compound  case  functional  remark  equilibrium charge state over the whole gap [e]
GaN  oxygen incorporated on the nitrogen sublattice  HSE  shallow levels aren't counted  1